Simulation summary

According to self-consistent phonons (a learned potential corrected by r²SCAN, on DFT's structure as the potential relaxed it when warm), skutterudite Sn₃Ir₂Se₃ (temperature: 300) has a SCPH vibrational entropy S_vib at 300 K (r2SCAN-corrected potential) of 279.2 J/(mol K), a dynamical stabilization temperature (SCPH, r2SCAN-corrected potential) of 0.0 K and a SCPH anharmonicity σ at T = 300 K excluding zero-point fluctuations (interatomic potential corrected to the r2SCAN level) of 0.15.
According to self-consistent phonons (a learned potential corrected by r²SCAN, on DFT's structure as the potential relaxed it when warm), GeSi₂ (space group Cmc2₁, no. 36) (temperature: 300) has a SCPH vibrational entropy S_vib at 300 K (r2SCAN-corrected potential) of 68.4 J/(mol K), a dynamical stabilization temperature (SCPH, r2SCAN-corrected potential) of 0.0 K and a SCPH anharmonicity σ at T = 300 K excluding zero-point fluctuations (interatomic potential corrected to the r2SCAN level) of 0.14.
At the self-consistent phonons (a learned potential corrected by r²SCAN+rVV10, on DFT's structure as the potential relaxed it when warm) level, AlSiTe₃ (space group P-31m, no. 162) (temperature: 300) shows a SCPH vibrational entropy S_vib at 300 K (r2SCAN-corrected potential) of 181.0 J/(mol K) and a dynamical stabilization temperature (SCPH, r2SCAN-corrected potential) of 0.0 K.